GePdTi (space group P-62m, hexagonal) by r²SCAN -> conventional cell volume (Z = 3) 139.9 Å³
C₂₂H₁₈CuN₁₀O₁₄S₄ (space group P-1, triclinic) by r2SCAN+rVV10 -> unit-cell volume 738.3 Å³, number of formula units Z 1
InN₄Sc₃ (space group Pm-3m, cubic) by DFT-LDA -> unit cell volume 89.86 Å³, number of formula units Z 1
Hf2Ru (space group P-3m1) by MACE-MPA-0 (machine-learned potential) -> unit cell volume 111.1 Å³, number of atoms in the cell 6
tetragonal Na₃PS₄ (space group P-42₁c, tetragonal) by LAK -> unit cell volume 339.8 Å³, number of atoms in the cell 16
BiIn₅ (space group R32, rhombohedral) by r²SCAN -> unit cell volume (hexagonal axes) 500.0 Å³, number of formula units Z 3
InAl4P5 (space group Cm) by PET-OMat-S (machine-learned potential) -> cell volume V 438.0 Å³, number of formula units Z 2
CuF₂Na (space group P4/mmm, tetragonal) by GGA-PBE -> cell volume 49.61 Å³, number of atoms in the cell 4, volume per atom 12.40 Å³
1T-S₂Ta (space group P-3m1, trigonal) by optB88-vdW -> cell volume 58.24 Å³, number of formula units Z 1, volume per atom 19.41 Å³
Cr2SnO5 (space group P21/c) by r2SCAN+U+rVV10 -> volume of the conventional unit cell (64 atoms) 670.7 Å³
N₂W (space group P-6m2, hexagonal) by HSE -> unit-cell volume 28.20 Å³, number of atoms in the cell 3, volume per atom 9.400 Å³
Co₄NiPd (space group Amm2, orthorhombic) by r²SCAN -> conventional cell volume 137.5 Å³, number of atoms in the cell 12
Mg₃O₄Zn (space group P4/mmm, tetragonal) by optB88-vdW -> cell volume V 77.98 Å³, number of formula units Z 1
MgS (space group P4₂/mnm, tetragonal) by DFT-LDA -> volume of the conventional unit cell 185.9 Å³, number of formula units Z 4, volume per atom 23.24 Å³
CuInSe₂ (space group P3m1, trigonal) by r2SCAN+rVV10 -> unit cell volume 87.92 Å³, number of formula units Z 1
CGe₃Sn₄ (space group P-43m, cubic) by r²SCAN -> unit cell volume (Z = 1) 201.3 Å³
Ba2Cu2O3 (space group C2/m) by GGA-PBEsol -> conventional cell volume 286.8 Å³, number of formula units Z 2
Fe9Ti7O24 (space group P1) by r2SCAN+U -> volume of the unit cell (Z = 1) 421.6 Å³
InY (space group Cmcm, orthorhombic) by r²SCAN -> unit cell volume (Z = 4) 226.6 Å³
V3Mo3Fe (space group P21/m) by r²SCAN -> unit cell volume (Z = 2) 196.8 Å³, volume per atom 14.06 Å³
MoO₂ (space group C2/m, monoclinic) by r2SCAN+U -> unit cell volume (Z = 6) 222.7 Å³
InMgPd₂ (space group Cmcm, orthorhombic) by r²SCAN -> cell volume V 265.8 Å³, number of atoms in the cell 16
SSe₂Y₂ (space group R3m, rhombohedral) by DFT-LDA -> volume of the unit cell (hexagonal axes, Z = 3) 384.1 Å³
La2Co2PbGe3Si2 (space group C2) by MACE-MPA-0 (machine-learned potential) -> cell volume (Z = 2) 389.8 Å³